crystal	symmetry	system	method	remark	result
BiCu2O2(AsO4)	#62	-	r2SCAN+U	-	Bi 6s electron count per atom (filled states) 1.8; band center ε_6s − E_VBM of occupied Bi states -8.05 eV; Bi 6p electron count per atom (filled states) 1.3; band center ε_6p − E_VBM of occupied Bi states -3.48 eV; Cu 3d electron count per atom (filled states) 9.2; band center ε_3d − E_VBM of occupied Cu states -3.43 eV
BaSn2S5	#56	-	vdW-DF3-opt2	-	E_form -0.93 eV per atom
Zr2Ti5NbCo2	#127	-	r²SCAN	-	⟨q_Bader⟩(Zr) 0.57 e; ⟨q_Bader⟩(Ti) 0.87 e; ⟨q_Bader⟩(Nb) -1.39 e; ⟨q_Bader⟩(Co) -2.05 e
YVPt2Sn2	#31	-	r²SCAN	-	C11 207 GPa; C12 87.7 GPa; C13 95.5 GPa; C22 184 GPa; C23 88.1 GPa; C33 194 GPa
YAl3C3	#194	free carriers (electrons)	r2SCAN + SOC	The undoped crystal's own electrons and holes change the coefficient by 10 μV/K or more up to 10¹⁸ per cm³ at 300 K, up to 10¹⁹ at 600 K and up to 10²⁰ at 900 K, and the second set's often at heavier doping and lower temperature too. Those values hang on the gap, and on giving electrons and holes the same relaxation time. r2SCAN usually makes a gap too narrow. HSE06 gives these bands a gap of 0.60 eV	maximum S²σ/τ at 300 K 10 ×10¹⁰ W/(m K² s); maximum S²σ/τ at 600 K 30 ×10¹⁰ W/(m K² s); maximum S²σ/τ at 900 K 54 ×10¹⁰ W/(m K² s)
Mg8Cu8GaSn7	#216	-	r²SCAN	-	shear modulus μ 39 GPa; elastic modulus 100 GPa
TiP-type HfP	-	-	r²SCAN	-	real part of the dielectric function at 633 nm -1.9; imaginary part of the dielectric constant at a wavelength of 633 nm 20
Sc12Pt6Bi	#204	-	r²SCAN	-	optical reflectivity R at 450 nm 44 %; optical reflectivity R at 550 nm 49 %; optical reflectivity R at 633 nm 50 %; optical reflectivity R at 650 nm 52 %
La2NiGeO6	#14	-	r2SCAN+U	-	B/G 2.07; speed of longitudinal sound waves 6.24 km s⁻¹; shear wave velocity 3.39 km s⁻¹; mean sound velocity v_m 3.78 km s⁻¹; Debye temperature (Θ_D) 494 K; glass limit of κ_lat 1.4 W/(m K)
Hf3CoCu2Al3	#189	-	r²SCAN	-	hyperbolic bandwidth 0.00 eV; avg. Im ε_inter for λ from 800 to 2500 nm 34
K2VI5	#5	-	r2SCAN+U+rVV10	-	total magnetic moment per atom 0.00 μB per atom
AgHg2InS4	#121	uniaxial [001] strain of +3%, laterally clamped	SOGGA	-	strain-induced change in total energy 4.812 meV/atom; uniaxial tensile stress (negative in compression) 2.145 GPa
BeSe	#129	-	PBEsol+D3	-	V/N 17.6 Å^3/atom
Cs4RuO4	#12	(010) face, 13.2 Å thick film	r²SCAN	-	total magnetic moment per atom 0.22 μB per atom
HfSe5	#63	-	vdW-DF3-opt2	-	E_form -0.67 eV per atom
InBiO2	#194	under biaxial strain of -3.6% in the (11-20) plane, other dimensions fixed	HSE	-	minimum optical phonon frequency ω_min at the Γ point (imaginary modes negative) 20.87 cm-1
Ba2MnSe4	#69	uniaxial [100] strain of -3%, laterally clamped	HSE	not the ground state	largest local magnetic moment (spin contribution) 3.781 Bohr magnetons
YIrGaAl4	#123	-	r²SCAN	-	absorption cross section per unit volume of a small sphere in water from 400 to 700 nm 15 μm²/μm³; absorption cross section per unit volume of a small sphere in water from 700 to 1350 nm 5.9 μm²/μm³
RuSb in contact with β-Ga2O3(100)	-	-	r2SCAN with HSE06 band edges	this method failed its lab check	n-type Schottky barrier height 1.02 eV; p-type Schottky barrier height 3.16 eV
Ca2TaN3	#12	-	r²SCAN	-	effective mass of electrons 0.37 mₑ
ScMgZn2	#194	-	r²SCAN	-	shortest Zn–Zn bond length 2.49 Å; d_NN(Mg–Zn) 2.74 Å; d_NN(Sc–Zn) 2.79 Å
DyAl3Cl12	#151	Ti_{Al}, direct coordinates 0.03 0.44 0.27, Wyckoff symbol 6c	r2SCAN+rVV10 with HSE06 band edges	4f levels left out	trap level E_t − E_v (+1/0) 2.51 eV; trap depth E_c − E_t (+1/0) 3.19 eV
InGa3Sb3As	#160	-3% [11-20] uniaxial strain	PET-OMat-S (machine-learned potential)	-	strain-induced change in total energy 6.410 meV/atom; uniaxial tensile stress (negative in compression) -2.290 GPa
CaZn5	#191	-	r2SCAN+rVV10	-	incompressibility 76 GPa
tetragonal Mg2CoH5	-	free carriers (electrons)	HSE06 + SOC	-	Seebeck coefficient at 900 K and a carrier concentration of 1e+18 cm⁻³ -660 μV K⁻¹; Seebeck coefficient at 900 K and a carrier concentration of 1e+19 cm⁻³ -464 μV K⁻¹; Seebeck coefficient at 900 K and a carrier concentration of 1e+20 cm⁻³ -270 μV K⁻¹; Seebeck coefficient at 900 K and a carrier concentration of 1e+21 cm⁻³ -106 μV K⁻¹
Y3MgSc3S8	#166	-	r²SCAN	-	T_vis of a 10 nm film 87 %; hyperbolic bandwidth 0.00 eV; avg. Im ε_inter for λ from 800 to 2500 nm 2.8
ZnTe	#216	Vac_{Te}	HSE	v_Te can rearrange into a lower defect	magnetic moment (q = +2) 0 Bohr magnetons; magnetic moment (q = 0) 0 Bohr magnetons
Hf2IrGa	#11	-	r²SCAN	-	theoretical energy band gap 0.00 eV
w-AlN	-	B_{Al}-B_{Al} complex	PBE0	-	trap level E_t − E_v (+1/0) 1.71 eV
Hf2Rh3Zn2	#12	-	r²SCAN	-	Hf-5d N(E_F) per eV per Hf atom 0.47; Rh-4d N(E_F) per eV per Rh atom 0.24; Zn-3d N(E_F) per eV per Zn atom 0.009
DyMnSi	#62	-	r²SCAN	-	E_form -0.67 eV per atom
ThInH	#63	-	r²SCAN	-	absorptive part of the interband relative permittivity at 0.5 eV 48; absorptive part of the interband relative permittivity at 0.75 eV 46; absorptive part of the interband relative permittivity at 1 eV 37; absorptive part of the interband relative permittivity at 1.25 eV 29; absorptive part of the interband relative permittivity at 1.5 eV 28; absorptive part of the interband relative permittivity at 2 eV 19